Task: estimate the HSE06 result for MoW2Ru3Ni6 (C2/m).
Answer: unit cell volume 295.7 Å³, number of atoms in the cell 24 and volume per atom 12.32 Å³

Q: What does r2SCAN give for ε-titanium monoxide?
A: The unit-cell volume (6 atoms) is 61.56 Å³.

Task: estimate the r2SCAN result for MgHf(SO4)3 (R3c).
Answer: conventional cell volume (hexagonal axes) 1478 Å³, number of atoms in the cell 102 and volume per atom 14.49 Å³

Task: estimate the MACE-MPA-0 (machine-learned potential) result for Cd6Zn6S9TeSe2 (P31m).
Answer: unit cell volume (24 atoms) 589.6 Å³